Calculated properties

Calculations on Mg6TiO8 [Fm-3m, no. 225] with r²SCAN yield an electron DOS effective mass of 13 m_0, a 300 K effective density of conduction-band states N_C of 1.1e+21 cm^-3, an energy difference between the first and second conduction bands of 0.00 eV, a valence-band hole effective mass of 2.9 m_0, a valence band DOS mass of 13 m_0 and a 300 K effective density of valence-band states N_V of 1.1e+21 cm^-3.

With r²SCAN, we obtain for K2AuO2 [I4/mmm, no. 139] a m_e* of 8.30 m_0.